Calculated properties

RhCoAl2 in P4/mmm by DFT-r2SCAN -> volume of the unit cell (4 atoms) 49.23 Å³, volume per atom 12.31 Å³
BeHfN2 in P3m1 by DFT-r2SCAN -> volume of the unit cell (4 atoms) 41.60 Å³
Ca2HgSn in Fm-3m by r²SCAN+rVV10 -> volume of the unit cell (Z = 4) 436.5 Å³
Ce3Cu3Ge2Si in P-62m by DFT-r2SCAN -> volume of the unit cell 187.5 Å³, number of atoms in the cell 9, volume per atom 20.83 Å³
ZrVTe3S5 in P1 by DFT-PBEsol -> volume of the unit cell 219.7 Å³, number of formula units Z 1
ZnO in P42/mnm by DFT-HSE06 -> volume of the unit cell 100.0 Å³, number of formula units Z 4
SrPtBi2 in Cmmm by DFT-HSE06 -> volume of the unit cell 236.9 Å³, number of formula units Z 2
K2RuF5 in C2/m by DFT-r2SCAN -> volume of the unit cell 492.8 Å³, number of formula units Z 4, volume per atom 15.40 Å³
TaAuPtPd in I-4m2 by r²SCAN+SOC -> volume of the unit cell (Z = 2) 126.8 Å³
La4IrO7 in C2/m by DFT-r2SCAN -> volume of the unit cell (Z = 2) 372.7 Å³
ordered PbS0.5Se0.5 in R-3m by DFT-PBEsol -> volume of the unit cell (hexagonal axes, 12 atoms) 324.6 Å³
Pb3SnO in Pm-3m by MACE-MPA-0 (machine-learned potential) -> volume of the unit cell (5 atoms) 130.4 Å³, volume per atom 26.08 Å³
ReO3 (rhenium trioxide) in I4_1/amd by DFT-r2SCAN -> volume of the unit cell (16 atoms) 201.3 Å³
InAs (indium arsenide) by GFN1-xTB (tight binding) -> volume of the unit cell (Z = 4) 225.3 Å³, volume per atom 28.16 Å³
Pd2TiO6 in P42/mnm by r²SCAN+U -> volume of the unit cell 190.4 Å³, number of formula units Z 2, volume per atom 10.58 Å³
ScPt7 in Fm-3m by DFT-r2SCAN -> volume of the unit cell 497.2 Å³, number of formula units Z 4, volume per atom 15.54 Å³